## BAl3P3As [Pm]
hybrid DFT (HSE06) results
lowest zone-center optical phonon frequency (negative if imaginary): 88.28 cm^-1

## MgZn3O4 [P-43m]
DFT-PBEsol results
lowest zone-center optical phonon frequency (negative if imaginary): 129.2 cm^-1
average lattice thermal conductivity at 300 K: 32.44 W/m·K
orientation-averaged phonon thermal conductivity at 300 K for isotopically pure material: 35.20 W/m·K

## Nb3Ru4Cu [I4/mmm], -1.2% biaxial strain in the (001) plane
SevenNet-l3i5 (machine-learned potential) results
lowest zone-center optical phonon frequency (negative if imaginary): 31.22 cm^-1

## BaSr2MgSi2O8 [P-3m1]
CAM-B3LYP results
lowest zone-center optical phonon frequency (negative if imaginary): 70.12 cm^-1